DFT results

Calculations on SrGaGe in P63/mmc with r2SCAN meta-GGA yield a V/N of 24.9 Å^3/atom.
Calculations on Fe4MgAs12 in Im-3 with r2SCAN meta-GGA yield an enthalpy of formation of -0.11 eV atom⁻¹.
With r²SCAN+U+rVV10, we obtain for K2TlCrCl6 in P21/c a mh at 16° to the (100) plane normal of 4.8 mₑ, a mh* (∥ b) of 6.8 mₑ and a hole effective mass at 16° from the c axis of 8.3 mₑ.
Calculations on PbSe (110) covered by NiSi2 (110) with r²SCAN+rVV10 yield a shortest distance across the interface of 2.44 angstrom.